Simulation summary

PBEsol run on tetragonal AgVF6 [P4_2/mcm], v_V^{0}, 32-atom host supercell (remark: doubtful: the moment doesn't fit the electron count, so bands are partly filled on this k-mesh) finished: total spin magnetic moment of the cell = 1.133 μB, largest local magnetic moment (spin contribution) = 0.324 μB
HSE06 run on zinc-blende SiGe [F-43m], Sn on Ge's site next to interstitial F, an ordered alloy (remark: Sn_Ge–F_i(0) may not be converged; Sn_Ge(0) can rearrange into a lower defect; F_i can rearrange into a lower defect) finished: E_bind (energy cost of separating the pair) for neutral pair from neutral constituents = 0.16 eV